Calculated properties

## rhombohedral InS$_6$Sc$_3$ (#146)
HSE06 results
cell volume V (hexagonal axes, Z = 3): 642.0 Å³

## hexagonal MoReTe$_4$ (#187)
LDA results
cell volume V: 143.6 Å³
number of formula units Z: 1
volume per atom: 23.94 Å³